We ran HSE12 on Rh<sub>5</sub>CuAl<sub>6</sub> in #65 and found that its calculated E<sub>g</sub> is 0.00 eV.

We ran r2SCAN+rVV10 on La3Sb2S in P-3m1 and found that its incompressibility is 65 GPa.

We ran DFT (r2SCAN) on Ti<sub>3</sub>Pt<sub>2</sub>Ga<sub>3</sub> in #189 and found that its free-carrier plasma frequency is 3.18 eV, its RMS Fermi velocity is 4.03 ×10⁵ m/s, its ρ·λ is 22.0 ×10⁻¹⁶ Ω m², its minimum unscreened plasma frequency is 3.04 eV, its maximum plasma frequency is 3.43 eV and its resistivity–mean free path product along the best axis is 19.5 ×10⁻¹⁶ Ω m².

We ran SevenNet-0 (machine-learned potential) on K<sub>2</sub>NaUI<sub>6</sub> in #225 and found that its mean atomic volume is 47.4 Å^3/atom.

We ran r2SCAN+SOC on Hf<sub>2</sub>RhGa in #123 and found that its formation enthalpy is -0.61 eV per atom.

We ran DFT (r2SCAN) on Eu<sub>2</sub>Fe<sub>2</sub>Ge<sub>2</sub>C in #12 and found that its N(E<sub>F</sub>) is 0.76 per eV per atom.

We ran r2SCAN+rVV10 with HSE06 band edges on Fd-3m CoAl2O4(100) on Fd-3m Si(110), fit 3 and found that its valence band step from the substrate to the film is -2.34 eV and its conduction band step from the substrate to the film is 1.63 eV.

We ran DFT (r2SCAN) on Ti<sub>2</sub>NbGa<sub>3</sub> in #65 and found that its ε′(633 nm) is 1.5 and its dielectric loss factor ε″ at 633 nm wavelength is 17.

When KCa<sub>2</sub>Mo<sub>2</sub>O<sub>8</sub>(OH)·H<sub>2</sub>O in #8 is calculated with hybrid DFT (HSE06), the formation enthalpy is -2.14 eV per atom.

We ran HSE06+D3(BJ) on NbSSe in P3m1 (on the lattice of MoSSe) and found that its density of states within about 0.2 eV of the Fermi energy is 0.560 states/eV per atom.

When Mg4NiCu3 in P4/mmm is calculated with DFT (r2SCAN), the n(Ni 3d) per atom summed over filled states is 9.1, the mean energy of the filled nickel 3d states measured from the Fermi level is -1.47 eV, the n(Cu 3d) per atom summed over filled states is 9.9 and the mean energy of the filled copper 3d states measured from the Fermi level is -3.21 eV.

We ran DFT (r2SCAN) on ScNiZn<sub>4</sub> in #12 and found that its Ni NQCC (absolute value) is 7.23 MHz and its highest zero-field quadrupole resonance frequency of the Ni nuclei is 3.91 MHz.